First-principles data

Task: estimate the vdW-DF-cx result for tetragonal BFeY (P4/nmm).
Answer: total magnetization per formula unit 0.73 μ_B

Q: What does DFT (LDA) give for RbNa2ScF6 (R3c)?
A: The total magnetization per formula unit is 0.00 μ_B.

Task: estimate the DFT-PBE result for Nd2NiAs2 (P-4m2) (remark: 4f moments left out).
Answer: total magnetization per formula unit 0.00 μ_B

Q: What does r²SCAN+rVV10 give for GeSi3 (R3m)?
A: The total magnetization per formula unit is 0.00 μ_B.

Task: estimate the DFT-r2SCAN result for orthorhombic Ag2AlSr2 (Fdd2).
Answer: total magnetization per formula unit 0.00 μ_B

Q: What does r²SCAN+rVV10 give for monoclinic CrHfSe4Tl (P2/m)?
A: The total magnetization per formula unit is 0.00 μ_B.

Task: estimate the DFT-r2SCAN result for Ba2HfZrPd4 (P4/mmm).
Answer: total magnetization per formula unit 0.00 μ_B

Q: What does r²SCANh give for trigonal LiMgNaS2 (P3m1)?
A: The total magnetization per formula unit is 0.00 μ_B.